At the r2SCAN level, cubic Sr8Al7 (space group P213, #198) shows an avg. Bader vol. (Sr) of 25.7 Å3 and an avg. Bader vol. (Al) of 44.6 Å3. At the r2SCAN level, monoclinic Ba8In2Si (space group C2/m, #12) shows an elastic constant C46 of 0.9 GPa.